Simulation summary

[r2SCAN meta-GGA] GaZnLiRh (space group Pm, no. 6), (1+1) SL: mean distance from Zn to its 11 nearest neighbours = 2.674 Å, mean distance from Li to its 11 nearest neighbours = 2.681 Å